compound	symmetry	case	functional	formation energy [eV/atom]
Ti4CdAu	Pmmn	2 + 2 superlattice	r2SCAN	-0.21
CGe2NZr4	P-3m1, No. 164	-	r2SCAN	-1.09
La2MnPt4Si3	P-4m2, No. 115	-	r2SCAN	-1.11
Ag0.267Pb0.733Se	Fm-3m, No. 225	random solid solution	r²SCAN+rVV10	-0.46
Li2MnNpO6	R3, No. 146	-	r2SCAN	-2.49
S2Sc3Si	Immm, No. 71	-	HSE06	-1.68
Ge2Mn2Tm	I4/mmm, No. 139	-	PET-OMat-S (machine-learned potential)	-0.49
BRe	P-3m1, No. 164	-	r2SCAN	-0.37
Au4BiIn4Sb	P-3m1, No. 164	superlattice with 1/1 periodicity	PET-MAD-S 1.6 (machine-learned potential)	-0.15
Br2LaO2Pu	P4mm, No. 99	-	r²SCAN+rVV10	-3.12
AmSe2Br2	C2/m	-	r²SCAN+rVV10	-1.25
CuP2Sr	Fmm2, No. 42	-	r2SCAN	-0.69